DFT results

* La2Ru2Zn15 (space group R-3m): DFT-r2SCAN mean Bader basin volume (La) 22.1 Å³, mean Bader basin volume (Ru) 18.2 Å³, mean Bader basin volume (Zn) 15.0 Å³
* LaPd6Sn (201) (space group P4/mmm): RPBE adsorption energy of O by RPBE 0.34 eV, adsorption energy of CO by RPBE -1.34 eV, adsorption energy of O less that of CO by RPBE 1.68 eV
* C12H12Cl2N4O4Pd (space group Cc): r²SCAN+rVV10 calculated band gap 2.06 eV
* MgCd3Te4 (space group Amm2), Cd vacancy, site 2a at 0 0 0.5: DFT-HSE06 (remark: further charges may be stable) transition level above valence band (+2/0) 0.36 eV, transition level below conduction band (+2/0) 1.55 eV, transition level above valence band (0/-2) 0.71 eV, transition level below conduction band (0/-2) 1.20 eV
* 3C-silicon carbide: DFT-r2SCAN shear modulus 203 GPa, Young's modulus 469 GPa, Poisson ratio 0.16, density 3.22 g/cm³, hydrostatic bulk modulus 227 GPa, universal anisotropy index 0.49 [measured: shear modulus 168 GPa (β, single crystal, unrelaxed, resolved on {111}<110> slip system, from measured elastic constants), Young's modulus 420 GPa (β), Poisson's ratio 0.14 (3C (β)), density 3.2 g/cm³ (β, powder), bulk modulus 227 GPa (3C, Raman)]
* CsGaNpBr6 (space group P312): r²SCAN+rVV10 sizes of spin moments (with spin-orbit coupling, Np) 2.85 μB, net spin moment (with spin-orbit coupling) 2.88 μB per formula unit
* CaPd2SnSb (space group P4/nmm): DFT-r2SCAN resistivity times mean free path along worst axis 16.5 ×10⁻¹⁶ Ω m²
* Cs3Rb2VF9 (space group P-1): DFT-HSE06 calculated band gap 3.41 eV
* CuNbO3F (space group P-1): r²SCAN+U largest atomic moment 0.73 μB, magnetisation 0.00 T, lead of parallel spins over the best other order -2 meV per magnetic atom
* Zr3Pd4 (space group R-3): DFT-r2SCAN (remark: without LO-TO splitting) top optical phonon 198 cm⁻¹
* VO2(IO3) (space group Cc): r²SCAN+rVV10 shifted to the HSE06 gap refractive index at 589 nm (along b) 2.20, refractive index at 589 nm (at 7° from a) 2.29, refractive index at 589 nm (nearly perpendicular to the ab plane) 2.57
* YMgPd (space group P-62m): DFT-r2SCAN superconducting gap 0.40 meV, gap spread 28 %, London penetration depth 76 nm, coherence length 98 nm, Sommerfeld coefficient with phonon enhancement 11 mJ/(K² mol of formula units), states of both spins at Fermi level 0.94 per eV per atom
* Ag2HgGeSe2Te2 (space group Fmm2), [100] axis strained by +3%, remaining dimensions unchanged: PET-MAD-S 1.6 (machine-learned potential) lowest optical phonon at the zone centre (negative if imaginary) 14.44 cm⁻¹
* Pb5HfO8 (space group P2/m): DFT-HSE06 calculated least direct gap 2.65 eV
* ScF3 (space group R-3c): DFT-r2SCAN electron Frohlich coupling 7.37, mean longitudinal polar phonon 67 meV
* CoAl2 (space group Fm-3m), in the PtAl2 lattice: DFT-HSE06 density of states within about 0.2 eV of the Fermi level 0.298 states/eV per atom, spin polarisation near the Fermi level -7.69 %, largest spin moment on one atom 1.929 μB
* Ru5Mn3 (space group I4/mmm): MACE-MPA-0 (machine-learned potential) (remark: not the ground state) lowest optical phonon at the zone centre (negative if imaginary) 110.1 cm⁻¹
* La3ScAl8 (space group P3m1): DFT-r2SCAN resistivity times mean free path along worst axis 19.9 ×10⁻¹⁶ Ω m²
* C4H6CoO6 (space group P2_1/c): r²SCAN+U+rVV10 and HSE06 electronic permittivity 2.59, ionic permittivity 1.65, refractive index 1.61, birefringence 0.077, reflectance below the gap 0.055, electronic polarisability 12.2 Å³ per formula unit
* Mg2B24C (space group P-4n2), P on C's site, in the growth that favours it most: r²SCAN with HSE06 band edges formation energy with Fermi level in mid gap 1.26 eV
* beta-arsenic telluride, +0.8% strain applied along the [0001] axis: SCAN+rVV10 calculated band gap 0.22 eV [measured: unstrained As2Te3 (monoclinic, C2/m): band gap 1.0 eV (0 K)]
* Na14Ba14CaN6 (space group Fm-3m): DFT-r2SCAN mean Bader basin volume (Na) 50.4 Å³, mean Bader basin volume (Ba) 42.7 Å³, mean Bader basin volume (Ca) 11.6 Å³, mean Bader basin volume (N) 20.8 Å³
* melt-quenched amorphous Hf0.82Sc0.18O1.3N0.41: r²SCAN+rVV10 (remark: a learned potential made the glass) harmonic heat capacity (100 K) 0.119 J/(g K), harmonic heat capacity (150 K) 0.177 J/(g K), harmonic heat capacity (200 K) 0.223 J/(g K), harmonic heat capacity (250 K) 0.257 J/(g K), harmonic heat capacity (300 K) 0.282 J/(g K), harmonic heat capacity (400 K) 0.315 J/(g K)
* yttrium oxytelluride (Y2O2Te) (space group I4/mmm): DFT-r2SCAN static permittivity 23.4